DFT results

Within r²SCAN, ZrPd (Pmma) is found to have an energy above hull of 61 meV/atom, a cohesive energy of 5.51 eV/atom, a states at Fermi level of 0.90 per eV per atom, an unenhanced Sommerfeld coefficient of 4.24 mJ/(mol K²) and a density of 8.96 g/cm³.
Within r²SCAN, Al₂AgCr (No. 123) is found to have an energy above hull of 84 meV/atom, a cohesive energy of 3.47 eV/atom, a states at Fermi level of 0.24 per eV per atom, an unenhanced Sommerfeld coefficient of 2.24 mJ/(mol K²) and a density of 5.89 g/cm³.
Within PBEsol+DMFT, Al₅Ni₂Zr (No. 139) is found to have an electronic heat capacity coefficient γ of 5.976 mJ/(mol K²).
Ir₂BaGe₂ (No. 14) was studied in r²SCAN, where its energy above hull equals 0.0 meV/atom, its cohesive energy equals 5.51 eV/atom, its states at Fermi level equals 0.34 per eV per atom, its unenhanced Sommerfeld coefficient equals 4.00 mJ/(mol K²), its density equals 10.09 g/cm³ and its formation energy with spin-orbit coupling equals -0.682 eV/atom.
Within PBEsol+DMFT, CaRuC (P4/nmm) (at 6 GPa) is found to have an electronic heat capacity coefficient γ of 4.239 mJ/(mol K²).
Within r²SCAN, IrRhCo₂Se₈ (No. 10) is found to have an energy above hull of 26 meV/atom, a cohesive energy of 3.89 eV/atom, a states at Fermi level of 0.29 per eV per atom, an unenhanced Sommerfeld coefficient of 8.4 mJ/(mol K²), a density of 7.80 g/cm³ and a formation energy with spin-orbit coupling of -0.372 eV/atom.
Within PBEsol+DMFT, Ni3Co4Pt3 (P3m1) is found to have an electronic heat capacity coefficient γ of 181.2 mJ/(mol K²).
Ga2Al2Sn (P4/mbm) was studied in r²SCAN, where its energy above hull equals 157 meV/atom, its cohesive energy equals 3.07 eV/atom, its states at Fermi level equals 0.39 per eV per atom, its unenhanced Sommerfeld coefficient equals 4.65 mJ/(mol K²), its density equals 5.43 g/cm³ and its formation energy with spin-orbit coupling equals 0.158 eV/atom.
Within r²SCAN, Ni3Sn-type Al₃La is found to have a vibrational entropy (50 K) of 8.0 J/(mol K), a vibrational entropy (100 K) of 32.4 J/(mol K), a vibrational entropy (200 K) of 80.4 J/(mol K), a vibrational entropy (298 K) of 115.2 J/(mol K), a vibrational entropy (600 K) of 182.0 J/(mol K) and a vibrational entropy (1000 K) of 232.0 J/(mol K).
LaZn3As3 (Pnma) was studied in r²SCAN, where its vibrational entropy (50 K) equals 35.7 J/(mol K), its vibrational entropy (100 K) equals 102.9 J/(mol K), its vibrational entropy (200 K) equals 203.0 J/(mol K), its vibrational entropy (298 K) equals 268.1 J/(mol K), its vibrational entropy (600 K) equals 387.8 J/(mol K) and its vibrational entropy (1000 K) equals 476.7 J/(mol K).
Co₂₁Mo₂B₆ (No. 225) was studied in r²SCAN, where its vibrational entropy (50 K) equals 20 J/(mol K), its vibrational entropy (100 K) equals 133 J/(mol K), its vibrational entropy (200 K) equals 409 J/(mol K), its vibrational entropy (298 K) equals 632 J/(mol K), its vibrational entropy (600 K) equals 1090 J/(mol K) and its vibrational entropy (1000 K) equals 1447 J/(mol K).
Within r²SCAN, SnPtPdNi (No. 129) is found to have an energy above hull of 89 meV/atom, a cohesive energy of 4.73 eV/atom, a states at Fermi level of 0.47 per eV per atom, an unenhanced Sommerfeld coefficient of 4.40 mJ/(mol K²), a density of 13.21 g/cm³ and a formation energy with spin-orbit coupling of -0.292 eV/atom.
CuFeLa₃ (No. 12) was studied in r²SCAN, where its energy above hull equals 113 meV/atom, its cohesive energy equals 4.03 eV/atom, its states at Fermi level equals 0.91 per eV per atom, its unenhanced Sommerfeld coefficient equals 10.75 mJ/(mol K²) and its density equals 6.38 g/cm³.
rhombohedral NiSe was studied in r²SCAN, where its energy above hull equals 12 meV/atom, its cohesive energy equals 3.93 eV/atom, its states at Fermi level equals 0.37 per eV per atom, its unenhanced Sommerfeld coefficient equals 1.74 mJ/(mol K²) and its density equals 7.12 g/cm³. In experiments on it, the density is 7.114 g/cm³ (γ, millerite type, powder, X-ray). In experiments on NiSe (phase not stated), the cohesive energy is 728 kJ/mol (heats of formation).
amorphous Al₂₃.₃Y₂₀.₆O₃₆.₄N₁₉.₆ was studied in r2SCAN+rVV10 (remark: a learned potential made the glass), where its vibrational entropy at 300 K equals 2.08 k_B per atom and its zero-point energy equals 76.3 meV/atom.
LaCeOs2P2O2 (P4mm) was studied in r²SCAN, where its energy above hull equals 0.0 meV/atom, its cohesive energy equals 6.66 eV/atom, its states at Fermi level equals 0.54 per eV per atom, its unenhanced Sommerfeld coefficient equals 10.16 mJ/(mol K²), its density equals 9.23 g/cm³ and its formation energy with spin-orbit coupling equals -2.066 eV/atom.
Within r²SCAN, Zn₂Ru₂CaC (No. 123) is found to have an energy above hull of 0.0 meV/atom, a cohesive energy of 4.40 eV/atom, a states at Fermi level of 0.46 per eV per atom, an unenhanced Sommerfeld coefficient of 6.54 mJ/(mol K²) and a density of 6.99 g/cm³.
Within r2SCAN+rVV10, YbFrCl₃ (No. 221) is found to have a vibrational entropy (50 K) of 53.5 J/(mol K), a vibrational entropy (100 K) of 113.0 J/(mol K), a vibrational entropy (200 K) of 188.5 J/(mol K), a vibrational entropy (298 K) of 235.5 J/(mol K), a vibrational entropy (600 K) of 321.5 J/(mol K) and a vibrational entropy (1000 K) of 384.5 J/(mol K).
CuSrBS₄ (No. 82) was studied in harmonic phonons in HSE06 (with r2SCAN's Born charges), where its vibrational entropy at 298 K by HSE06 equals 182.0 J/(mol K), its harmonic heat capacity at 298 K by HSE06 equals 148.4 J/(mol K), its ratio of the lowest phonon gap's upper edge to its lower (1 if there is no gap) by HSE06 equals 1.06, its highest phonon at Γ without the LO shift by HSE06 equals 606 cm⁻¹, its most imaginary phonon (negative, or 0 if there is none) by HSE06 equals 0 cm⁻¹ and its lowest optical phonon at Γ (negative if imaginary) by HSE06 equals 97 cm⁻¹.
RhNiNbTa (No. 99) was studied in r²SCAN, where its energy above hull equals 66 meV/atom, its cohesive energy equals 6.45 eV/atom, its states at Fermi level equals 0.52 per eV per atom, its unenhanced Sommerfeld coefficient equals 4.92 mJ/(mol K²), its density equals 11.93 g/cm³ and its formation energy with spin-orbit coupling equals -0.331 eV/atom.
NiTi₆Te₂ (No. 189) was studied in r²SCAN, where its energy above hull equals 0.0 meV/atom, its cohesive energy equals 4.64 eV/atom, its states at Fermi level equals 0.69 per eV per atom, its unenhanced Sommerfeld coefficient equals 14.67 mJ/(mol K²), its density equals 6.39 g/cm³ and its formation energy with spin-orbit coupling equals -0.486 eV/atom.
HfCo₂Ge (No. 225) was studied in r2SCAN, harmonic, where its ratio of the lowest phonon gap's upper edge to its lower (1 if there is no gap) by r2SCAN equals 1, its zero-point energy by r2SCAN equals 32.6 meV per atom and its vibrational entropy at 298 K by r2SCAN equals 124.0 J/(mol K).
Within r²SCAN, Ni₂Sc₆N (No. 14) is found to have an energy above hull of 21 meV/atom, a cohesive energy of 4.95 eV/atom, a states at Fermi level of 1.06 per eV per atom, an unenhanced Sommerfeld coefficient of 22.50 mJ/(mol K²) and a density of 4.12 g/cm³.
Within PBEsol+DMFT, Ni₂PtTe₃Se₃ (No. 146) (at the lattice parameters of PtPd₂Te₃Se₃) is found to have an electronic heat capacity coefficient γ of 9.891 mJ/(mol K²).